| Formula | Space group | Theory | Remark | Result | experiment |
|---|---|---|---|---|---|
| Rb<sub>2</sub>CuCoF<sub>6</sub> | Cmmm | r²SCAN+U | - | energy above the convex hull 15 meV per atom; mass density 4.83 g/cc | - |
| Na<sub>4</sub>Pt<sub>3</sub>TiO<sub>8</sub> | C2/m | DFT (r2SCAN) | - | energy above the convex hull 88 meV per atom; E<sub>coh</sub> per atom 4.62 eV per atom; mass density 7.30 g/cc; E<sub>form</sub> (SOC) -1.577 eV per atom; binding energy per atom relative to free atoms (SOC included) 4.52 eV per atom | - |
| TlCmTe2 | R-3m | r²SCAN+rVV10 | - | energy above the convex hull 0.0 meV per atom; E<sub>coh</sub> per atom 4.03 eV per atom; mass density 8.34 g/cc; net magnetic moment 0.00 μB per formula unit; E<sub>form</sub> (SOC) -1.101 eV per atom | - |
| C<sub>22</sub>H<sub>18</sub>N<sub>4</sub>O<sub>4</sub> | P-1 | r²SCAN+rVV10 | - | energy above the convex hull 213 meV per atom; E<sub>coh</sub> per atom 5.21 eV per atom; mass density 1.57 g/cc | - |
| C<sub>5</sub>H<sub>9</sub>AuBr<sub>3</sub>N | Pnma | r²SCAN+rVV10 | - | energy above the convex hull 183 meV per atom; E<sub>coh</sub> per atom 3.94 eV per atom; mass density 3.25 g/cc; E<sub>form</sub> (SOC) -0.124 eV per atom | - |
| SrInAs | P3m1 | r²SCAN+rVV10 | - | energy above the convex hull 97 meV per atom; E<sub>coh</sub> per atom 3.41 eV per atom; mass density 5.18 g/cc | - |
| C<sub>4</sub>H<sub>2</sub>P<sub>2</sub>OCl<sub>4</sub> | P-42<sub>1</sub>m | r²SCAN+rVV10 | - | energy above the convex hull 291 meV per atom; E<sub>coh</sub> per atom 4.26 eV per atom; mass density 1.82 g/cc | - |
| BaZnP<sub>14</sub> | Pnma | DFT (r2SCAN) | - | energy above the convex hull 0.0 meV per atom; E<sub>coh</sub> per atom 3.48 eV per atom; mass density 3.06 g/cc | - |
| Cd(H2PO3)2·H2O | P-1 | r²SCAN+rVV10 | - | energy above the convex hull 9 meV per atom; E<sub>coh</sub> per atom 4.11 eV per atom; mass density 3.00 g/cc | - |
| Na<sub>4</sub>ZnBr<sub>6</sub> | Cc | r²SCAN+rVV10 | - | energy above the convex hull 60 meV per atom; E<sub>coh</sub> per atom 2.90 eV per atom; mass density 3.19 g/cc | - |
| Dy4GaSbS9 | Aea2 | DFT (r2SCAN) | 4f levels left out | energy above the convex hull 0.0 meV per atom; mass density 5.70 g/cc; E<sub>form</sub> (SOC) -1.801 eV per atom | density = 5.757 g/cm³ (orthorhombic, calculated from X-ray cell) |
| KCuMnCl<sub>6</sub> | C2 | r²SCAN+U+rVV10 | - | energy above the convex hull 45 meV per atom; mass density 2.65 g/cc | - |